Computed values

NiTe<sub>2</sub> (Pnnm, no. 58) by OFR2 => unit cell volume (Z = 2) 132.9 Å³, volume per atom 22.15 Å³
Au<sub>2</sub>Mo<sub>3</sub>Si<sub>6</sub> (I4/mmm, no. 139) by r2SCAN => unit cell volume (Z = 2) 314.6 Å³
Mo<sub>2</sub>S<sub>3</sub>Se (Pm, no. 6) by r²SCAN+D3(BJ) => unit cell volume 111.2 Å³, number of formula units Z 1, volume per atom 18.53 Å³
AlIn<sub>2</sub>P<sub>2</sub>As (P3m1, no. 156) by r2SCAN => unit cell volume 148.4 Å³, number of formula units Z 1
CdZnSnO4 (Imma) by optB88-vdW => unit cell volume 372.1 Å³, number of atoms in the cell 28
Sn8GeSi (I-4) by HSE06 => unit cell volume (20 atoms) 641.6 Å³
TlAgK<sub>2</sub>F<sub>6</sub> (Fm-3m, no. 225) by PBEsol => unit cell volume 718.3 Å³, number of atoms in the cell 40
Ga<sub>10</sub>MnLa<sub>2</sub> (I4/mmm, no. 139) by PBEsol => unit cell volume 491.1 Å³, number of formula units Z 2
Al<sub>4</sub>Pt<sub>2</sub>Co (R-3m, no. 166) by r2SCAN => unit cell volume (hexagonal axes) 306.8 Å³, number of atoms in the cell 21
ZnNiTe (P4/nmm, no. 129) by LDA => unit cell volume (Z = 2) 97.74 Å³, volume per atom 16.29 Å³
TcZr<sub>2</sub>Li (Fm-3m, no. 225) by r2SCAN => unit cell volume 288.0 Å³, number of formula units Z 4
CoMgLi<sub>2</sub>Cl<sub>6</sub> (R3, no. 146) by r²SCAN+U => unit cell volume (hexagonal axes, 30 atoms) 583.8 Å³
Ti<sub>2</sub>HgCaO<sub>6</sub> (R3, no. 146) by r2SCAN => unit cell volume (hexagonal axes) 343.2 Å³, number of atoms in the cell 30, volume per atom 11.44 Å³
Hg<sub>3</sub>MgS<sub>4</sub> (I-42m, no. 121) by r2SCAN => unit cell volume 402.0 Å³, number of atoms in the cell 16, volume per atom 25.12 Å³
V<sub>4</sub>HO<sub>3</sub> (Pm-3m, no. 221) by r2SCAN => unit cell volume (8 atoms) 74.40 Å³, volume per atom 9.300 Å³
Si<sub>2</sub>OF<sub>6</sub> (R-3, no. 148) by r2SCAN => unit cell volume (hexagonal axes, 27 atoms) 376.9 Å³
AlNi<sub>3</sub>LiO<sub>8</sub> (R-3m, no. 166) by r²SCAN+U => unit cell volume (hexagonal axes) 367.4 Å³, number of atoms in the cell 39
Zr<sub>2</sub>ON<sub>2</sub> (Iba2, no. 45) by r2SCAN => unit cell volume (Z = 16) 1044 Å³
Si<sub>2</sub>CN<sub>4</sub> (Aea2, no. 41) by r²SCAN+rVV10 => unit cell volume (Z = 4) 366.1 Å³
ZrSnSr<sub>2</sub>O<sub>6</sub> (P4/mmm, no. 123) by SevenNet-l3i5 (machine-learned potential) => unit cell volume (10 atoms) 143.6 Å³
La<sub>3</sub>Ca<sub>2</sub>N<sub>4</sub> (C2/m, no. 12) by r2SCAN => unit cell volume (18 atoms) 357.8 Å³
Na<sub>2</sub>K<sub>3</sub>I<sub>5</sub> (Immm, no. 71) by r2SCAN => unit cell volume (20 atoms) 805.5 Å³
MgCs<sub>3</sub>H<sub>5</sub> (I4/mcm, no. 140) by r2SCAN => unit cell volume 884.9 Å³, number of formula units Z 4, volume per atom 24.58 Å³
Ga<sub>2</sub>AlZn<sub>3</sub>Y<sub>6</sub> (Immm, no. 71) by SevenNet-l3i5 (machine-learned potential) => unit cell volume 554.8 Å³, number of formula units Z 2